Task: estimate the DFT (r2SCAN) result for CaNiGa2 in Cmcm.
Answer: superconducting gap Δ 0.035 meV, London penetration depth λL 46 nm, coherence length 2700 nm, renormalized Sommerfeld coefficient γ0(1 + λep) 5.8 mJ/(K² mol of formula units), N_↑(EF) + N_↓(EF) 0.44 per eV per atom and ħω_p 5.0 eV

Task: estimate the r2SCAN with HSE06 band edges result for C on the Si site (C_Si) in 15R-SiC in R3m (3a site (0, 0, 0.27), most favorable growth conditions for the defect).
Answer: midgap formation energy 3.29 eV

Q: What does r2SCAN with HSE06 band edges give for interstitial H (Hᵢ) in Sr₆Y₂Ga₄O₁₅ in C2 (under the most favorable growth conditions for the defect)?
A: The defect formation energy at the valence band maximum (q = +1) is -2.44 eV and the defect formation energy at the valence band maximum (q = -1) is 4.94 eV.

Task: estimate the DFT (r2SCAN) result for YNiZn₂ in Cmcm.
Answer: reflectivity (450 nm) 55 %, reflectivity (550 nm) 62 %, reflectivity (633 nm) 65 % and reflectivity (650 nm) 66 %

Task: estimate the HSE03 result for BaNi in P63/mmc.
Answer: theoretical bandgap 0.00 eV

Task: estimate the DFT (r2SCAN) result for ZnP in P1̄.
Answer: formation energy per atom -0.22 eV atom⁻¹

Task: estimate the mBEEF result for the (100) facet of RbAgHgTe₂ in C2/m (d_slab = 20.6 Å).
Answer: surface EA 3.62 eV

Task: estimate the r2SCAN shifted to the HSE06 gap with spin–orbit coupling result for LaI₂F in R3m.
Answer: E_onset (direct absorption, α = 1/μm) 3.45 eV, theoretical absorption edge offset above Eg 0.06 eV, E_onset (direct absorption, α = 10/μm) 4.10 eV, direct-transition absorption coefficient α(589 nm) 0.00 per μm and ideal PCE at 0.5 μm absorber thickness (direct transitions only) 1.5 %

Q: What does DFT (r2SCAN) give for SrCaAl₄O₈ in Imm2?
A: The εs is 10.9.

Task: estimate the r2SCAN+rVV10 result for CsAgPb₂Cl₇ in I4̄m2.
Answer: electric field gradient (EFG) Vzz at lead nuclei 3.92 ×10²¹ V/m² and EFG asymmetry parameter η at the Pb site 0.90

Q: What does DFT (r2SCAN) give for ordered Ta₀.₆₈₇₅Nb₀.₃₁₂₅ in Pm?
A: The Fermi-level density of states g(EF) in the presence of SOC is 1.29 per eV per atom and the cohesive energy with SOC is 7.15 eV atom⁻¹.

Q: What does r2SCAN+U shifted to the HSE06 gap give for Mn₃Ga₂O₈ in C2/m?
A: The refractive index at 589 nm in a direction 38° from the a axis is 2.12, the RI at 589 nm (40° from the c axis) is 2.25 and the refractive index at 589 nm for light polarized at 23° to b is 2.26.